First-principles data

| Crystal | Symmetry | Method | Result |
|---|---|---|---|
| ZnNi3O4 | Pm-3m, No. 221 | HSE06 | largest atomic moment 1.68 μB; magnetisation 0.00 T; lead of parallel spins over the best other order -108 meV per magnetic atom |
| Ag7Ga3 | C2/m | r2SCAN | shear modulus 21.0 GPa; Young's modulus 58.6 GPa; Poisson ratio 0.40; density 9.48 g/cm³; hydrostatic bulk modulus 95.0 GPa; universal anisotropy index 3.4 |
| PtGaTaO6 | P42nm, No. 102 | r2SCAN | rms displacement along one axis at 298 K (Pt) 0.046 Å; rms displacement along one axis at 298 K (Ga) 0.062 Å; rms displacement along one axis at 298 K (Ta) 0.056 Å; rms displacement along one axis at 298 K (O) 0.071 Å |
| CuBS | R3m, No. 160 | r²SCAN+D4 | shear modulus 65 GPa; Young's modulus 163 GPa |